{"compound": "TaWN", "space_group": "P31m", "system": "(10-10) surface, 13.5 Å film", "method": "HSE06", "work function Φ [eV]": 4.27}
{"compound": "AsCu3", "space_group": "P6_3/mmc", "system": "(0001) face", "method": "r2SCAN", "work function Φ [eV]": 4.62}
{"compound": "AuBe5-type HfNi5", "system": "(100) face, terminated by a half-occupied layer of Ni over 2 Ni", "method": "r2SCAN", "work function Φ [eV]": 4.72}
{"compound": "CuSiY", "space_group": "P6_3/mmc", "system": "(10-10) face, terminated by CuSi over CuSi", "method": "r2SCAN", "work function Φ [eV]": 4.67}